Computed values

Mg$_4$Pd$_{15}$Sb (P4/mmm)
functional: DFT-r2SCAN
Sb-site V$_{zz}$: 1.38 ×10²¹ V/m²
electric field gradient asymmetry η at the antimony nucleus: 0.00
magnitude of the Sb quadrupole coupling constant: 18.1 MHz
highest Sb NQR frequency: 5.44 MHz

Sr$_4$As$_2$O (P2$_1$/m)
functional: r²SCAN+rVV10
O-site V$_{zz}$: 0.88 ×10²¹ V/m²
electric field gradient asymmetry η at the oxygen nucleus: 0.80
magnitude of the O quadrupole coupling constant: 0.544 MHz
highest O NQR frequency: 0.149 MHz

Ba2ZrF8 (Pnma)
functional: DFT-r2SCAN
Zr-site V$_{zz}$: 5.03 ×10²¹ V/m²
electric field gradient asymmetry η at the zirconium nucleus: 0.66
magnitude of the Zr quadrupole coupling constant: 21.4 MHz
highest Zr NQR frequency: 6.00 MHz

ScZrSe$_3$ (C2/m)
functional: DFT-r2SCAN
Sc-site V$_{zz}$: 1.04 ×10²¹ V/m²
electric field gradient asymmetry η at the scandium nucleus: 0.76
magnitude of the Sc quadrupole coupling constant: 5.52 MHz
highest Sc NQR frequency: 1.11 MHz
Zr-site V$_{zz}$: 3.03 ×10²¹ V/m²
electric field gradient asymmetry η at the zirconium nucleus: 0.28

Ti$_9$W$_4$Co (P6$_3$/mmc)
functional: DFT-r2SCAN
Co-site V$_{zz}$: 8.74 ×10²¹ V/m²
electric field gradient asymmetry η at the cobalt nucleus: 0.00
magnitude of the Co quadrupole coupling constant: 88.7 MHz
highest Co NQR frequency: 19.0 MHz

Y$_2$Ni$_2$In (P4/mbm)
functional: DFT-r2SCAN
In-site V$_{zz}$: 9.14 ×10²¹ V/m²
electric field gradient asymmetry η at the indium nucleus: 0.00
magnitude of the In quadrupole coupling constant: 171 MHz
highest In NQR frequency: 28.4 MHz

RbCdScCl$_6$ (P-31c)
functional: r²SCAN+rVV10
Sc-site V$_{zz}$: -0.29 ×10²¹ V/m²
electric field gradient asymmetry η at the scandium nucleus: 0.00
magnitude of the Sc quadrupole coupling constant: 1.53 MHz
highest Sc NQR frequency: 0.327 MHz
Cl-site V$_{zz}$: -5.95 ×10²¹ V/m²
electric field gradient asymmetry η at the chlorine nucleus: 0.50

YGa3Al2 (C2/c)
functional: DFT-r2SCAN
Y-site V$_{zz}$: 1.45 ×10²¹ V/m²
electric field gradient asymmetry η at the yttrium nucleus: 0.48
Al-site V$_{zz}$: 0.95 ×10²¹ V/m²
electric field gradient asymmetry η at the aluminum nucleus: 0.77
magnitude of the Al quadrupole coupling constant: 3.35 MHz
highest Al NQR frequency: 0.921 MHz

La$_2$Rh$_2$Ga (Cmce)
functional: DFT-r2SCAN
La-site V$_{zz}$: -8.81 ×10²¹ V/m²
electric field gradient asymmetry η at the lanthanum nucleus: 0.14
magnitude of the La quadrupole coupling constant: 43.9 MHz
highest La NQR frequency: 9.38 MHz
Rh-site V$_{zz}$: -10.4 ×10²¹ V/m²
electric field gradient asymmetry η at the rhodium nucleus: 0.32

LaZn$_3$Ga$_4$ (P4/mmm)
functional: DFT-r2SCAN
La-site V$_{zz}$: 4.92 ×10²¹ V/m²
electric field gradient asymmetry η at the lanthanum nucleus: 0.00
magnitude of the La quadrupole coupling constant: 24.5 MHz
highest La NQR frequency: 5.26 MHz
Ga-site V$_{zz}$: -4.75 ×10²¹ V/m²
electric field gradient asymmetry η at the gallium nucleus: 0.00

La$_8$Zn$_2$Al (C2/m)
functional: DFT-r2SCAN
Zn-site V$_{zz}$: 0.49 ×10²¹ V/m²
electric field gradient asymmetry η at the zinc nucleus: 0.55
magnitude of the Zn quadrupole coupling constant: 1.45 MHz
highest Zn NQR frequency: 0.414 MHz
Al-site V$_{zz}$: -0.54 ×10²¹ V/m²
electric field gradient asymmetry η at the aluminum nucleus: 0.09

Mg$_4$ScS$_5$ (I4/mmm)
functional: DFT-r2SCAN
Sc-site V$_{zz}$: 1.40 ×10²¹ V/m²
electric field gradient asymmetry η at the scandium nucleus: 0.00
magnitude of the Sc quadrupole coupling constant: 7.46 MHz
highest Sc NQR frequency: 1.60 MHz

YHgTl (P-3m1)
functional: DFT-r2SCAN
Y-site V$_{zz}$: -1.87 ×10²¹ V/m²
electric field gradient asymmetry η at the yttrium nucleus: 0.00
Tl-site V$_{zz}$: 5.27 ×10²¹ V/m²
electric field gradient asymmetry η at the thallium nucleus: 0.00

NaCoPaO$_4$ (Imma)
functional: r²SCAN+U
Na-site V$_{zz}$: 0.71 ×10²¹ V/m²
electric field gradient asymmetry η at the sodium nucleus: 0.45
magnitude of the Na quadrupole coupling constant: 1.80 MHz
highest Na NQR frequency: 0.928 MHz
Co-site V$_{zz}$: 7.79 ×10²¹ V/m²
electric field gradient asymmetry η at the cobalt nucleus: 0.94

BaAgIrF$_6$ (P312)
functional: DFT-r2SCAN
Ag-site V$_{zz}$: 5.43 ×10²¹ V/m²
electric field gradient asymmetry η at the silver nucleus: 0.00
Ba-site V$_{zz}$: -0.122 ×10²¹ V/m²
electric field gradient asymmetry η at the barium nucleus: 0.00
magnitude of the Ba quadrupole coupling constant: 0.695 MHz
highest Ba NQR frequency: 0.347 MHz

HfRhPdZn (I-4m2)
functional: DFT-r2SCAN
Hf-site V$_{zz}$: -4.83 ×10²¹ V/m²
electric field gradient asymmetry η at the hafnium nucleus: 0.00
magnitude of the Hf quadrupole coupling constant: 394 MHz
highest Hf NQR frequency: 84.4 MHz
Rh-site V$_{zz}$: 2.23 ×10²¹ V/m²
electric field gradient asymmetry η at the rhodium nucleus: 0.00

Ba$_2$SrWO$_6$ (Fm-3m)
functional: DFT-r2SCAN
Ba-site V$_{zz}$: 0.00 ×10²¹ V/m²
Sr-site V$_{zz}$: 0.00 ×10²¹ V/m²
W-site V$_{zz}$: 0.00 ×10²¹ V/m²
O-site V$_{zz}$: -1.11 ×10²¹ V/m²
electric field gradient asymmetry η at the oxygen nucleus: 0.00
magnitude of the O quadrupole coupling constant: 0.685 MHz

Rb$_2$AgAuCl$_6$ (I4/mmm)
functional: r²SCAN+rVV10
Rb-site V$_{zz}$: 1.04 ×10²¹ V/m²
electric field gradient asymmetry η at the rubidium nucleus: 0.00
magnitude of the Rb quadrupole coupling constant: 3.36 MHz
highest Rb NQR frequency: 1.68 MHz
Ag-site V$_{zz}$: -12.5 ×10²¹ V/m²
electric field gradient asymmetry η at the silver nucleus: 0.00

Ca$_2$Pd$_3$PtAl$_4$ (P-4m2)
functional: DFT-r2SCAN
Ca-site V$_{zz}$: 0.66 ×10²¹ V/m²
electric field gradient asymmetry η at the calcium nucleus: 0.61
magnitude of the Ca quadrupole coupling constant: 0.649 MHz
highest Ca NQR frequency: 0.134 MHz

CeBi₂Cu₂O₄S₂ (I4/mmm)
functional: DFT-r2SCAN
Bi-site V$_{zz}$: -12.2 ×10²¹ V/m²
electric field gradient asymmetry η at the bismuth nucleus: 0.04
magnitude of the Bi quadrupole coupling constant: 124 MHz
highest Bi NQR frequency: 20.7 MHz
Cu-site V$_{zz}$: 0.82 ×10²¹ V/m²
electric field gradient asymmetry η at the copper nucleus: 0.14

Tb$_2$MnGa$_6$ (Fm-3m)
functional: DFT-r2SCAN
Tb-site V$_{zz}$: 0.00 ×10²¹ V/m²
Mn-site V$_{zz}$: 0.00 ×10²¹ V/m²
Ga-site V$_{zz}$: -1.37 ×10²¹ V/m²
electric field gradient asymmetry η at the gallium nucleus: 0.00
magnitude of the Ga quadrupole coupling constant: 5.65 MHz
highest Ga NQR frequency: 2.83 MHz

Na$_2$HfSnSe$_4$ (P2/m)
functional: r²SCAN+rVV10
Hf-site V$_{zz}$: -16.1 ×10²¹ V/m²
electric field gradient asymmetry η at the hafnium nucleus: 0.16
magnitude of the Hf quadrupole coupling constant: 1311 MHz
highest Hf NQR frequency: 280 MHz
Sn-site V$_{zz}$: 2.50 ×10²¹ V/m²
electric field gradient asymmetry η at the tin nucleus: 0.07

NiRh$_2$Ir$_2$ (Immm)
functional: DFT-r2SCAN
Ni-site V$_{zz}$: -2.11 ×10²¹ V/m²
electric field gradient asymmetry η at the nickel nucleus: 0.79
magnitude of the Ni quadrupole coupling constant: 8.25 MHz
highest Ni NQR frequency: 4.54 MHz
Rh-site V$_{zz}$: 2.64 ×10²¹ V/m²
electric field gradient asymmetry η at the rhodium nucleus: 0.25

Sr2LaNi4Ga2 (C2/m)
functional: DFT-r2SCAN
Sr-site V$_{zz}$: 2.88 ×10²¹ V/m²
electric field gradient asymmetry η at the strontium nucleus: 0.80
magnitude of the Sr quadrupole coupling constant: 21.3 MHz
highest Sr NQR frequency: 3.35 MHz
La-site V$_{zz}$: -16.8 ×10²¹ V/m²
electric field gradient asymmetry η at the lanthanum nucleus: 0.36

ZrNiBN (P4/nmm)
functional: DFT-r2SCAN
N-site V$_{zz}$: -1.55 ×10²¹ V/m²
electric field gradient asymmetry η at the nitrogen nucleus: 0.00
magnitude of the N quadrupole coupling constant: 0.767 MHz
highest N NQR frequency: 0.575 MHz

RbTl$_4$Br$_5$ (Immm)
functional: r²SCAN+rVV10
Rb-site V$_{zz}$: 1.03 ×10²¹ V/m²
electric field gradient asymmetry η at the rubidium nucleus: 0.98
magnitude of the Rb quadrupole coupling constant: 3.31 MHz
highest Rb NQR frequency: 1.90 MHz

SrHI$_2$ (C2/m)
functional: r²SCAN+rVV10
Sr-site V$_{zz}$: 2.15 ×10²¹ V/m²
electric field gradient asymmetry η at the strontium nucleus: 0.16
magnitude of the Sr quadrupole coupling constant: 15.9 MHz
highest Sr NQR frequency: 2.64 MHz
H-site V$_{zz}$: 3.07 ×10²¹ V/m²
electric field gradient asymmetry η at the hydrogen nucleus: 0.05

Ni$_2$CuGe$_4$ (R-3m)
functional: DFT-r2SCAN
Ni-site V$_{zz}$: 0.18 ×10²¹ V/m²
electric field gradient asymmetry η at the nickel nucleus: 0.00
magnitude of the Ni quadrupole coupling constant: 0.694 MHz
highest Ni NQR frequency: 0.347 MHz
Cu-site V$_{zz}$: -5.13 ×10²¹ V/m²
electric field gradient asymmetry η at the copper nucleus: 0.00

Sc$_6$MgAl$_3$ (P2$_1$/m)
functional: DFT-r2SCAN
Mg-site V$_{zz}$: 0.51 ×10²¹ V/m²
electric field gradient asymmetry η at the magnesium nucleus: 0.39
magnitude of the Mg quadrupole coupling constant: 2.47 MHz
highest Mg NQR frequency: 0.720 MHz

Ni$_3$CrSe$_4$ (P-43m)
functional: DFT-r2SCAN
Ni-site V$_{zz}$: -0.70 ×10²¹ V/m²
electric field gradient asymmetry η at the nickel nucleus: 0.69
magnitude of the Ni quadrupole coupling constant: 2.73 MHz
highest Ni NQR frequency: 1.47 MHz
Cr-site V$_{zz}$: -0.43 ×10²¹ V/m²
electric field gradient asymmetry η at the chromium nucleus: 0.00

Sc$_2$Rh$_5$SnSi$_2$ (P4/mbm)
functional: DFT-r2SCAN
Si-site V$_{zz}$: -2.29 ×10²¹ V/m²
electric field gradient asymmetry η at the silicon nucleus: 0.23

YB (Pnma)
functional: DFT-r2SCAN
B-site V$_{zz}$: -0.99 ×10²¹ V/m²
electric field gradient asymmetry η at the boron nucleus: 0.65
magnitude of the B quadrupole coupling constant: 0.974 MHz
highest B NQR frequency: 0.520 MHz